Task: estimate the OFR2 result for tetragonal Ca-Ti-Pt-Al compound CaTiPt2Al (#119).
Answer: density of states within about 0.2 eV of the Fermi level 0.856 states/eV per atom

Q: What does r2SCAN give for monoclinic molybdenum manganese boride (MoMn3B4) (#6)?
A: The bulk modulus is 242 GPa.

Task: estimate the r²SCAN+rVV10 result for rhombohedral RhSiTe3 (#148) (600 K).
Answer: median speed (heat carriers along the worst direction) 1.1 km/s and median lifetime (heat carriers along the worst direction) 56 ps

Q: What does HSE06 give for Ca2NiH4 (C2/c)?
A: The calculated band gap is 2.14 eV.

Task: estimate the r²SCAN+rVV10 result for Sr7Bi3O2 (I4/mmm).
Answer: rms displacement at 298 K (Sr, c) 0.120 Å, rms displacement at 298 K (Sr, perpendicular to c) 0.109 Å, rms displacement at 298 K (Bi, c) 0.103 Å, rms displacement at 298 K (Bi, perpendicular to c) 0.104 Å, rms displacement at 298 K (O, c) 0.139 Å and rms displacement at 298 K (O, perpendicular to c) 0.091 Å

Q: What does r²SCAN+D3(BJ) give for VNb2S3Se3 (P3m1)?
A: The density of states within about 0.2 eV of the Fermi level is 0.591 states/eV per atom, the spin polarisation near the Fermi level is 30.75 % and the largest spin moment on one atom is 1.333 μB.

Task: estimate the r²SCAN+rVV10 result for the (110) surface plane of cubic magnesium sulfide (MgS) (#216).
Answer: surface energy 0.77 J/m2

Q: What does r2SCAN give for orthorhombic Sc-Ni-Ga compound Sc3Ni2Ga7 (#65)?
A: The states at the Fermi level is 0.45 per eV per atom.

Q: What does r2SCAN give for LaY2Al (P4/mmm)?
A: The elastic constant (C11) is 73.9 GPa, the elastic constant (C12) is 12.8 GPa, the elastic constant (C13) is 38.3 GPa, the elastic constant (C33) is 53.2 GPa, the elastic constant (C44) is 47.7 GPa and the elastic constant (C66) is 34.9 GPa.

Task: estimate the r2SCAN result for orthorhombic Mn-Co compound Mn2Co (#62).
Answer: electrons per atom (filled shells, Mn 3d) 5.7, band centre from the Fermi level (filled shells, Mn 3d) -3.02 eV, electrons per atom (filled shells, Co 3d) 7.9 and band centre from the Fermi level (filled shells, Co 3d) -2.26 eV

Task: estimate the r2SCAN result for CoTi6N3 (P21/m).
Answer: plasma frequency 1.70 eV, rms Fermi velocity 1.65 ×10⁵ m/s, resistivity times mean free path 30.4 ×10⁻¹⁶ Ω m², lowest plasma frequency 1.29 eV, highest plasma frequency 2.03 eV and resistivity times mean free path along best axis 22.3 ×10⁻¹⁶ Ω m²

Task: estimate the r2SCAN result for monoclinic Nb4S2Se2Ti (#12).
Answer: density 6.65 g/cm³, energy above competing phases 60 meV/atom, cohesive energy 5.58 eV/atom and states at Fermi level 0.52 per eV per atom

Q: What does r2SCAN give for tetragonal indium gallium arsenide (In2Ga5As7) (#119)?
A: The hole mass (harmonic mean over directions) is 0.087 m_e.

Task: estimate the r2SCAN result for tetragonal actinium silver fluoride (AcAgF4) (#123).
Answer: electrons per atom (filled shells, F 2p) 5.5 and band centre from the valence band top (filled shells, F 2p) -3.45 eV

Q: What does r²SCAN+rVV10 give for tetragonal GeLa2Se (#123)?
A: The field gradient Vzz (Ge) is -1.54 ×10²¹ V/m², the field gradient's asymmetry (Ge) is 0.00, the quadrupole coupling size (Ge) is 7.30 MHz, the highest NQR line (Ge) is 1.22 MHz, the field gradient Vzz (Se) is -3.12 ×10²¹ V/m² and the field gradient's asymmetry (Se) is 0.00.

Q: What does HSE06 give for monoclinic CoPSe (#14) (-1.2% isotropic strain within the (100) plane)?
A: The longest distance from Co to its first shell of neighbours is 2.411 Å and the strain normal to the (100) plane is 0.413 %.

Q: What does r2SCAN give for Ti2Ge (P-62m)?
A: The nearest neighbours (Ti–Ge) is 2.51 Å.

Task: estimate the r²SCAN+rVV10 result for the (10-10) surface of Ni2Zn2Ge (P-3m1) (13.6 Å film) (remark: doubtful: it includes the strain energy of another functional's geometry).
Answer: surface energy 1.98 J/m2

Task: estimate the r²SCAN+DMFT at 600 K, paramagnetic result for K5Ba4Ru2Nb8O30 (P4/m) (double counting: following, bands: r2scan, kelvin: 600).
Answer: paramagnet's gap by DMFT 0.0 eV, paramagnet's largest lasting local moment along one axis by DMFT 0.55 μB and largest instantaneous local moment along one axis by DMFT 1.52 μB

Q: What does r2SCAN give for triclinic Ni-Ru-Rh compound NiRu3Rh2 (#2)?
A: The magnetisation is 0.10 T and the spin polarisation at Fermi level is 4 %.

Task: estimate the r2SCAN result for hexagonal yttrium iridium boride (YIr2B) (#180).
Answer: states at Fermi level with spin-orbit coupling 0.54 per eV per atom and cohesive energy with spin-orbit coupling 6.50 eV/atom

Q: What does r²SCAN+U+rVV10 give for monoclinic rubidium manganese iodide (Rb7Mn2I11) (#9) (remark: the magnetic order is undecided)?
A: The largest atomic moment is 4.64 μB, the magnetisation is 0.00 T and the lead of parallel spins over the best other order is 0.0 meV per magnetic atom.

Q: What does r²SCAN+rVV10 give for ZnSiO3(110) covered by RuAl(100), fit 2?
A: The shortest distance across is 1.99 Å and the interface dipole is -1.54 eV.

Q: What does r2SCAN give for the (111) surface plane of tetragonal Ta-Mn-Ru compound Ta5Mn4Ru (#123) (spin polarization neglected)?
A: The work function is 4.50 eV.